Calculated properties

1. GaTi$_2$SiN$_5$ in C222$_1$: r2SCAN total magnetic moment 0.00 μB/formula unit
2. PrAsOS$_2$ in P2$_1$/c: PBE (remark: 4f moments left out) total magnetic moment 0.00 μB/formula unit
3. Zr$_2$Co$_3$Ni$_4$ intermetallic in Fmmm: r2SCAN (remark: the magnetic order is undecided) total magnetic moment 4.40 μB/formula unit
4. barium rhodium protactinium oxide (Ba$_2$RhPaO$_6$) in Fm$\bar{3}$m: r2SCAN total magnetic moment 0.00 μB/formula unit
5. Pd$_2$Au intermetallic in C2/c: r2SCAN total magnetic moment 0.32 μB/formula unit
6. lithium cadmium vanadium oxide (LiCdVO$_4$) in Cmcm: r2SCAN total magnetic moment 0.00 μB/formula unit
7. Zr$_3$Ir$_6$Fe$_2$Co intermetallic in C2/m: optB88-vdW (remark: another spin order may be lower) total magnetic moment 3.51 μB/formula unit
8. P$_4$O$_6$S$_2$ in C2/c: r2SCAN+D4 total magnetic moment 0.00 μB/formula unit
9. TiCrAl intermetallic in Imma: r2SCAN total magnetic moment 1.37 μB/formula unit
10. lithium calcium telluride (Li$_4$CaTe$_3$) in R$\bar{3}$m: PBE total magnetic moment 0.00 μB/formula unit
11. pyrite-type PdSb$_2$: PBE total magnetic moment 0.00 μB/formula unit
12. CaP3 in P-1: r2SCAN+rVV10 total magnetic moment 0.00 μB/formula unit
13. CeOCl in P4/nmm: r2SCAN+rVV10 total magnetic moment 1.00 μB/formula unit
14. Fe$_2$CuAl$_3$ intermetallic in P4/mmm: PBEsol total magnetic moment 0.23 μB/formula unit
15. NiCoAl5 in R3m: AM05 (remark: another spin order may be lower) total magnetic moment 0.50 μB/formula unit
16. Co$_4$Pt$_4$Ni intermetallic in I4/mmm: HSE06 total magnetic moment 10.33 μB/formula unit
17. EuIrZn2 in Cmcm: r2SCAN total magnetic moment 0.00 μB/formula unit
18. nickel copper phosphide (NiCu$_4$P$_2$) in Cmcm: r2SCAN+rVV10 total magnetic moment 0.00 μB/formula unit
19. POI2Br in P-1: rev-vdW-DF2 total magnetic moment 0.00 μB/formula unit
20. potassium strontium manganese bromide (KSr$_2$MnBr$_8$) in P2/m: r2SCAN+U+rVV10 total magnetic moment 0.00 μB/formula unit
21. NiAs2O6 in P-31m: r2SCAN+U total magnetic moment 0.00 μB/formula unit
22. nickel niobium oxide (NiNb$_2$O$_6$) in Pbcn: RPBE total magnetic moment 2.00 μB/formula unit
23. Li$_2$Cu(CN)$_3$ in R3m: r2SCAN total magnetic moment 0.00 μB/formula unit
24. GePo3O8 in Ia-3: HSE06 total magnetic moment 0.00 μB/formula unit
25. titanium niobium carbide (Ti$_3$NbC) in C2/m: r2SCAN total magnetic moment 0.00 μB/formula unit
26. cesium titanium tantalum oxide (CsTiTaO$_5$) in Pnma: HSE06 total magnetic moment 0.00 μB/formula unit
27. Ca2RhZn3 in R-3m: r2SCAN total magnetic moment 0.00 μB/formula unit
28. potassium barium indium bromide (KBaInBr$_4$) in Pnma: r2SCAN+rVV10 total magnetic moment 0.00 μB/formula unit
29. MnCo$_5$Ga$_4$ intermetallic in P4/mmm: WC total magnetic moment 4.70 μB/formula unit
30. strontium vanadium oxide (Sr$_4$V$_4$O$_{11}$) in R$\bar{3}$m: r2SCAN (remark: the magnetic order is undecided) total magnetic moment 0.00 μB/formula unit
31. Cu3Mg3HgSbO8 in R-3m: r2SCAN+rVV10 total magnetic moment 0.00 μB/formula unit
32. Rh5PtNi4 in P3m1: HSE12 (remark: doubtful: the cells may be in different spin or electronic states, so their differences needn't come from the stated change; another spin order may be lower) total magnetic moment 8.63 μB/formula unit